Calculated properties

HfVO4 in C2/m, no. 12, (100)-oriented surface, 18.1-Å-thick slab by HSE => surface energy 1.08 J/m2
monoclinic barium orthotitanate, N_O, at (0.28, 0.01, 0.57) on a 4e lattice site by HSE (remark: further charges may be stable) => transition level above valence band (+3/+2) 1.47 eV, transition level below conduction band (+3/+2) 4.30 eV, transition level above valence band (+2/+1) 1.68 eV, transition level below conduction band (+2/+1) 4.08 eV, transition level above valence band (+1/0) 2.47 eV, transition level below conduction band (+1/0) 3.29 eV
LiCu3MnTeO6 in C2 by r2SCAN+U => density 5.40 g/cm³, energy above competing phases 11 meV/atom
Fr4HfS4 in I-42m, no. 121 by HSE => theoretical band gap 3.59 eV
TaMo6 in C2/m, no. 12 by r²SCAN => volume 15.9 Å³/atom
Sr6YRh(BO3)6 in R-3, no. 148 by r²SCAN => bulk modulus 92 GPa
TaNiGa in F-43m, no. 216 by vdW-DF3-opt1 (remark: doubtful: the gap is so narrow that the bands may be inverted) => mean electron effective mass 0.23 m_e
C22H28Br2N4O2PtS2 in P-1, no. 2 by r2SCAN+rVV10 => volume 10.2 Å³/atom